tetragonal MgNa2SnTe4 (space group I-4, No. 82) was studied in LDA, where its unit cell volume (Z = 2) equals 545.3 Å³ and its volume per atom equals 34.08 Å³.
Within HSEsol, RbCdSb (space group P63/mmc) is found to have a unit-cell volume (12 atoms) of 436.6 Å³ and a volume per atom of 36.38 Å³.
Heusler TiCo2Sn (space group Fm-3m) was studied in r²SCAN, where its unit-cell volume equals 222.2 Å³ and its number of formula units Z equals 4.
Ta3N5 (space group Cmcm) was studied in LAK, where its volume of the conventional unit cell equals 416.3 Å³, its number of atoms in the cell equals 32 and its volume per atom equals 13.01 Å³.